PET-OMat-S (machine-learned potential) run on LaNiC2 (space group Amm2) finished: cell volume = 111.6 Å³, number of atoms in the cell = 8, volume per atom = 13.95 Å³
SevenNet-l3i5 (machine-learned potential) run on Co4 Ta1 Ti3 (space group #123) finished: unit-cell volume = 107.2 Å³, number of formula units Z = 1
PBE run on CaBe2Ge2-type NdNi₂As₂ finished: conventional cell volume = 167.8 Å³, number of atoms in the cell = 10, volume per atom = 16.78 Å³
HISS run on Ta5WCr4 (space group P4/mmm) finished: unit-cell volume = 150.2 Å³, number of formula units Z = 1
r2SCAN run on Be1 C1 Zr1 (space group #187) finished: cell volume = 31.23 Å³, number of formula units Z = 1
PBEsol run on rock-salt ScS finished: unit-cell volume (8 atoms) = 136.8 Å³
AM05 run on Au2 F6 Ti1 (space group #162) finished: volume of the unit cell = 128.5 Å³, number of formula units Z = 1, volume per atom = 14.28 Å³
PBEsol run on Co2 Cr1 Ga1 O6 (space group #146) finished: unit cell volume (hexagonal axes, 30 atoms) = 268.9 Å³, volume per atom = 8.963 Å³
PBEsol run on Ga1 Pd8 (space group #139) finished: unit cell volume (18 atoms) = 259.8 Å³, volume per atom = 14.43 Å³
r2SCAN run on Pd2ZnAl (space group P4/mmm) finished: volume of the unit cell = 56.24 Å³, number of atoms in the cell = 4
PBEsol run on MAX-phase V₂GaC finished: unit cell volume = 92.72 Å³, number of formula units Z = 2
r2SCAN run on Ag1 Cu1 Se3 Si1 Te1 Zn1 (space group #1) finished: volume of the unit cell = 191.6 Å³, number of formula units Z = 1